First-principles data

single-layer antimonene on a HfTe2 electrode by r²SCAN+rVV10 -> energy per unit area to separate the interface into unrelaxed slabs 0.236 J m-2, interlayer distance 3.554 Å, contact work function 4.876 eV, vacuum-level shift ΔE_vac upon sheet adsorption -0.031 eV
LaGaSn (Cc) by r²SCAN -> wavelength at the reflectance minimum 690 nm, R_min at the reflectivity dip 49 %
CaAgRhH6 (F-43m) by GGA-PBEsol -> total (electronic + ionic) dielectric constant 10.9
Sc4AuC3 (P63/mmc) by r²SCAN (remark: metallic, and in good metals electrons carry most of the heat) -> K/μ 2.16, longitudinal sound velocity 5.84 km s⁻¹, transverse sound velocity 3.12 km s⁻¹, Debye sound velocity v_D 3.49 km s⁻¹, Θ_D 422 K, minimal lattice thermal conductivity (k_min) 1.1 W/(m K)
SnSi6C (Pm) by PET-OMat-S (machine-learned potential) -> isotropic shear modulus μ (Hill approximation) 50.25 GPa, Hill-averaged Young's modulus 126.6 GPa, Poisson's ratio (Voigt–Reuss–Hill average) 0.260, longitudinal acoustic velocity (polycrystalline average) 6.845 km s⁻¹, aggregate shear-wave velocity V_S 3.899 km s⁻¹, Debye temperature from elastic constants 485.3 K
K2Li2TiSe4 (I-42m) by r²SCAN+rVV10 -> electron effective mass for density of states calculations 2.8 m0, 300 K effective density of conduction-band states N_C 1.2e+20 cm^-3, ΔE to next CB 0.01 eV, hole effective mass m_p* 2.7 m0, density of states effective mass of holes 8.0 m0, valence-band effective DOS at room temperature 5.7e+20 cm^-3
Sc4Rh5Al (P4/mmm) by r²SCAN -> reflectivity at 450 nm 32 %, reflectivity at 550 nm 45 %, reflectivity at 633 nm 55 %, reflectivity at 650 nm 56 %
PdSe2O5 (C2/c), N(O) defect, Wyckoff site 8f, x = 0.13, y = 0.23, z = 0.51 by r²SCAN+rVV10 with HSE06 band edges -> charge-state transition level (0/−1) referenced to the VBM 1.52 eV, charge-state transition level (0/−1) under the CBM 1.34 eV
TiMo5Ga2 (P-4m2) by r²SCAN -> absorptive part of the interband relative permittivity at 0.5 eV 107, absorptive part of the interband relative permittivity at 0.75 eV 66, absorptive part of the interband relative permittivity at 1 eV 52, absorptive part of the interband relative permittivity at 1.25 eV 41, absorptive part of the interband relative permittivity at 1.5 eV 37, absorptive part of the interband relative permittivity at 2 eV 29
Y4AgSe3 (Cmmm) by r²SCAN -> real permittivity ε′ at 633 nm -0.91, ε_2 at 633 nm 11
Mo2RhAl (P4/mmm) by HSE06 (remark: without LO-TO splitting) -> highest optical phonon frequency at Γ 373 cm^-1
Cmcm BaPdS2(010) on a P-3m1 Hf2N2S(01-11) substrate by r²SCAN+rVV10 with HSE06 band edges -> valence band step from Hf2N2S to BaPdS2 0.177 eV, conduction band step from Hf2N2S to BaPdS2 -0.371 eV
Si2HI (P21) by r²SCAN+rVV10 -> hull distance 54 meV/atom, cohesion energy 3.44 eV/atom, calculated density 3.02 g/cm³, energy of formation including the spin-orbit interaction -0.083 eV/atom
Cs4RaCl6 (R-3c) by r²SCAN+rVV10 -> calculated band gap 5.46 eV
ordered Hf0.5Ti0.5Ru (Fm-3m) by PBEsol+SOC (remark: doubtful) -> mean Fermi velocity ⟨v_F⟩ 4.648 10⁵ m/s
La2SiO4(CO3) (P-1) by r²SCAN -> electron occupation of the 2p subshell per carbon atom 1.4, centre of gravity of the occupied C 2p states with respect to the top of the valence band -6.04 eV, electron occupation of the 2p subshell per oxygen atom 4.8, centre of gravity of the occupied O 2p states with respect to the top of the valence band -2.51 eV